Simulation summary

At the DFT-HSE06 level, cubic HoOH [F$\bar{4}$3m, no. 216] (remark: other calculations of this phase find no net moment) shows a magnetic moment of 4.00 μB per formula unit.

At the DFT (LDA) level, cubic MnRuPtAl [F$\bar{4}$3m, no. 216] (remark: other calculations of this phase find no net moment) shows a total spin moment of 3.99 μB per formula unit.

At the r2SCAN+rVV10 level, monoclinic TaCl$_{4}$ [C2/m, no. 12] shows a net moment of 0.00 μB/formula unit.

At the r2SCAN+U level, orthorhombic Mn$_{2}$OF$_{3}$ [Cmcm, no. 63] shows a M$_{tot}$ per f.u. of 0.00 μ_B.

According to r2SCAN+U, monoclinic VOF$_{2}$ [Cc, no. 9] has a net moment of 0.00 μB/formula unit.

At the r2SCAN+U level, AgCrO4 [C2/c] shows a magnetic moment of 0.00 μB/formula unit.

According to DFT-r2SCAN, orthorhombic LiNb$_{3}$Ir$_{3}$Ga$_{3}$ [Imm2, no. 44] has a net moment per formula unit of 0.00 μB.

According to r2SCAN+rVV10, monoclinic Ba$_{3}$Au$_{3}$Zn [C2/m, no. 12] has a total magnetic moment of 0.00 μB per formula unit.

At the DFT-r2SCAN level, ThTc [Cmcm] (remark: the magnetic order is undecided) shows a magnetic moment per formula unit of 0.3 μB.

According to DFT-PBE, trigonal Cu$_{2}$AgF$_{3}$ [P$\bar{3}$m1, no. 164] has a magnetic moment per formula unit of 0.00 μB.

According to DFT-PBEsol, hexagonal Hf$_{2}$Ta$_{2}$C$_{2}$SbP [P$\bar{6}$m2, no. 187] has a total magnetic moment of 0.00 μB/formula unit.

According to r2SCANh, ScV2O6 [Cm] (remark: the magnetic order is undecided) has a total spin moment of 1.00 μB/formula unit.

According to DFT-PBEsol, rhombohedral Ce$_{2}$SeH$_{4}$ [R$\bar{3}$m, no. 166] (remark: another spin order may be lower) has a net magnetic moment of 1.99 μB/formula unit.

At the r2SCAN+rVV10 level, rhombohedral TlSmSe$_{2}$ [R$\bar{3}$m, no. 166] (remark: 4f moments left out) shows a net magnetic moment of 0.00 μB per formula unit.

According to DFT-HSE06, trigonal Ba$_{3}$Sc$_{2}$IrO$_{9}$ [P$\bar{3}$m1, no. 164] has a M$_{tot}$ per f.u. of 0.00 μ_B.

According to DFT-HSE06, trigonal TaNb$_{2}$MoCo$_{8}$ [P3m1, no. 156] (remark: another spin order may be lower) has a total spin moment of 19.36 μB/formula unit.